First-principles data

1. trigonal TiV2C3 (P-3m1, #164), spin-orbit: if heavy: isotropic Eliashberg theory in r2SCAN superconducting temperature by isotropic Eliashberg theory 13.6 K
2. rhombohedral Sr2N (R-3m, #166): isotropic Eliashberg theory in r2SCAN superconducting temperature by isotropic Eliashberg theory 0.0 K
3. tetragonal CuAl5 (P4/mmm, #123): isotropic Eliashberg theory in r2SCAN superconducting temperature by isotropic Eliashberg theory 0.3 K
4. hexagonal Mg3B5C (P-6m2, #187), spin-orbit: if heavy: isotropic Eliashberg theory in r2SCAN superconducting temperature by isotropic Eliashberg theory 5.0 K
5. monoclinic Ti2NbWC4 (P2/m, #10): isotropic Eliashberg theory in r2SCAN superconducting temperature by isotropic Eliashberg theory 11.5 K
6. GaGeO2 (R3m): isotropic Eliashberg theory in r2SCAN superconducting temperature by isotropic Eliashberg theory 5.1 K
7. monoclinic Sc3AsTe2 (C2/c, #15): isotropic Eliashberg theory in r2SCAN superconducting temperature by isotropic Eliashberg theory 0.0 K